We ran r2SCAN+rVV10 with HSE06 band edges on F on O's site in C6H4CsNO3 [P21/c] (site 4e at 0.14 0.49 0.16) (remark: further charges may be stable) and found that its zero phonon line (hole capture at charge 0) is 1.92 eV, its relaxation energy (hole capture at charge 0) is 0.60 eV, its mean phonon energy (hole capture at charge 0) is 155 meV, its classical barrier to nonradiative capture (hole capture at charge 0) is 0.73 eV and its emission peak if radiative (hole capture at charge 0) is 1.32 eV.
We ran r2SCAN with HSE06 band edges on a Sm monovacancy in beta-Mo2O8RbSm (remark: further charges may be stable) and found that its zero phonon line (electron capture at charge -2) is 2.61 eV and its mean phonon energy (electron capture at charge -2) is 65 meV.
We ran r2SCAN with HSE06 band edges on a Si monovacancy in AgCuHgSe4Si [I-4] (remark: further charges may be stable) and found that its zero phonon line (hole capture at charge +1) is 0.55 eV, its relaxation energy (hole capture at charge +1) is 0.20 eV, its mean phonon energy (hole capture at charge +1) is 16 meV, its lower bound on the Huang Rhys factor (hole capture at charge +1) is 12.2, its classical barrier to nonradiative capture (hole capture at charge +1) is 0.16 eV and its emission peak if radiative (hole capture at charge +1) is 0.35 eV.
We ran r2SCAN+rVV10 with HSE06 band edges on an O monovacancy in F4OW [I4] (remark: further charges may be stable) and found that its zero phonon line (hole capture at charge +1) is 3.17 eV, its relaxation energy (hole capture at charge +1) is 1.10 eV, its mean phonon energy (hole capture at charge +1) is 103 meV, its lower bound on the Huang Rhys factor (hole capture at charge +1) is 10.7, its classical barrier to nonradiative capture (hole capture at charge +1) is 0.98 eV and its emission peak if radiative (hole capture at charge +1) is 2.07 eV.
We ran r2SCAN with HSE06 band edges on La on the Li site in ferroelectric LiO3Ta [R3c] (remark: further charges may be stable) and found that its zero phonon line (hole capture at charge +1) is 4.82 eV.
We ran r2SCAN+rVV10 with HSE06 band edges on an O monovacancy in C4H4BrN2NaO3 [C2/c] (8f site at (0.15, 0.12, 0.37)) (remark: further charges may be stable) and found that its zero phonon line (electron capture at charge +1) is 4.14 eV, its relaxation energy (electron capture at charge +1) is 1.16 eV, its mean phonon energy (electron capture at charge +1) is 132 meV, its classical barrier to nonradiative capture (electron capture at charge +1) is 1.91 eV, its emission peak if radiative (electron capture at charge +1) is 2.98 eV and its emission width at 300 K (electron capture at charge +1) is 0.93 eV.
We ran r2SCAN with HSE06 band edges on interstitial Se in Zr2N2Se [P63/mmc] (remark: further charges may be stable) and found that its zero phonon line (electron capture at charge +2) is 0.58 eV, its relaxation energy (electron capture at charge +2) is 0.53 eV, its mean phonon energy (electron capture at charge +2) is 30 meV, its lower bound on the Huang Rhys factor (electron capture at charge +2) is 17.9 and its classical barrier to nonradiative capture (electron capture at charge +2) is 0.00 eV.
We ran HSE06 on a S monovacancy in chalcopyrite AgGaS2 and found that its zero phonon line (hole capture at charge -1) is 1.89 eV, its relaxation energy (hole capture at charge -1) is 0.34 eV, its mean phonon energy (hole capture at charge -1) is 28 meV, its lower bound on the Huang Rhys factor (hole capture at charge -1) is 12.1, its classical barrier to nonradiative capture (hole capture at charge -1) is 1.77 eV and its emission peak if radiative (hole capture at charge -1) is 1.55 eV.